{"formula": "monoclinic Na2SnS2F2", "sg": "C2/m", "xc": "HSE", "theoretical electronic band gap [eV]": 2.7}